First-principles data

r²SCAN gives γ-CuBr (space group F-43m) a volume of the unit cell of 180.9 Å³ and a number of formula units Z of 4.
r²SCAN predicts that LaSb (space group P6₃/mmc, #194) has a volume of the unit cell of 145.8 Å³ and a number of formula units Z of 2.
OFR2 predicts that SrNi₃O₄ (space group Pm3̄n, #223) has a volume of the unit cell (16 atoms) of 167.8 Å³.
PBE gives VCoB8 (space group P21/c) a volume of the unit cell of 150.0 Å³ and a number of formula units Z of 2.
r2SCAN+rVV10 predicts that CoPS (space group Pmn2₁, #31) has a volume of the unit cell (6 atoms) of 80.08 Å³ and a volume per atom of 13.35 Å³.
PBEsol gives DyRuSi2 (space group Cmcm) a volume of the unit cell of 275.4 Å³, a number of atoms in the cell of 16 and a volume per atom of 17.21 Å³.
vdW-DF3-opt2 predicts that SrPb₃Te₂I₄ (space group P3̄m1, #164) has a volume of the unit cell (10 atoms) of 396.8 Å³.
r²SCAN predicts that cubic ScB₁₂ has a volume of the unit cell of 405.1 Å³ and a number of atoms in the cell of 52.
SOGGA gives YTaN₂O (space group Pmc2₁, #26) a volume of the unit cell (Z = 2) of 127.5 Å³ and a volume per atom of 12.75 Å³.
LDA gives PtNiCu₂ (space group P4/mmm, #123) a volume of the unit cell of 47.17 Å³ and a number of formula units Z of 1.
r2SCAN+U gives Sr₂CrNbO₆ (space group Fm3̄m, #225) a volume of the unit cell of 490.8 Å³ and a number of atoms in the cell of 40.
r²SCAN gives NiRuAl₂ (space group Fm3̄m, #225) a volume of the unit cell (Z = 4) of 199.7 Å³ and a volume per atom of 12.48 Å³.
r²SCAN gives α-ThSi2-type LaSi2 (space group I41/amd) a volume of the unit cell of 262.3 Å³, a number of atoms in the cell of 12 and a volume per atom of 21.86 Å³.
HSE06 predicts that cubic double perovskite Sr₂AlNbO₆ has a volume of the unit cell of 469.5 Å³ and a number of formula units Z of 4.
PBEsol predicts that MnRh₂Pd₆ (space group C2/m, #12) (remark: not the ground state) has a volume of the unit cell (18 atoms) of 254.7 Å³ and a volume per atom of 14.15 Å³.
HSE06 predicts that BaSr₂In₆O₁₂ (space group P6̄, #174) has a volume of the unit cell (Z = 1) of 285.2 Å³.
revTPSS gives YGa2 (space group P6/mmm) a volume of the unit cell (3 atoms) of 60.96 Å³.
PET-MAD-S 1.6 (machine-learned potential) predicts that Sr₂MoWO₈ (space group I4̄, #82) has a volume of the unit cell of 350.8 Å³, a number of formula units Z of 2 and a volume per atom of 14.62 Å³.
PBEsol predicts that Sr₃PbS (space group Pm3̄m, #221) has a volume of the unit cell of 176.5 Å³, a number of formula units Z of 1 and a volume per atom of 35.30 Å³.
PBEsol gives TiNbO4 (space group I-4m2) a volume of the unit cell of 145.6 Å³ and a number of atoms in the cell of 12.
r²SCAN gives Hf₂₄Ti₇OsO₆₄ (space group Cm, #8) a volume of the unit cell (192 atoms) of 2104 Å³.
PBEsol gives MnZnSc₄Se₈ (space group F4̄3m, #216) a volume of the unit cell of 1307 Å³ and a number of formula units Z of 4.
HSE06 gives LiCl (space group P42/mnm) a volume of the unit cell of 171.6 Å³, a number of formula units Z of 4 and a volume per atom of 21.46 Å³.
r2SCAN+rVV10 gives ScTeSe (space group Cmcm) a volume of the unit cell of 318.8 Å³, a number of formula units Z of 4 and a volume per atom of 26.57 Å³.
r²SCAN predicts that Ta2NbGa (space group P4/mmm) has a volume of the unit cell (4 atoms) of 68.36 Å³ and a volume per atom of 17.09 Å³.
r2SCAN+U+rVV10 gives Ni(OH)F (space group R3m, #160) a volume of the unit cell (hexagonal axes) of 115.6 Å³ and a number of atoms in the cell of 12.
PBEsol gives BaB₂C₅ (space group C2, #5) a volume of the unit cell (Z = 4) of 420.2 Å³.
rev-vdW-DF2 gives Bi4PdSe6 (space group R-3m) a volume of the unit cell (hexagonal axes) of 889.0 Å³ and a number of atoms in the cell of 33.
r²SCAN predicts that Li₅TaO₅ (space group C2/m, #12) has a volume of the unit cell of 213.2 Å³ and a number of atoms in the cell of 22.
SevenNet-0 (machine-learned potential) gives Pb2SnSe3 (space group P-3m1) a volume of the unit cell of 176.0 Å³ and a number of atoms in the cell of 6.
r2SCAN+U gives Li₄Ni₃V₃Sb₂O₁₆ (space group C2/m, #12) a volume of the unit cell of 598.6 Å³ and a number of formula units Z of 2.
PBEsol gives NaCu3HfSe4 (space group P-43m) a volume of the unit cell of 206.3 Å³ and a number of atoms in the cell of 9.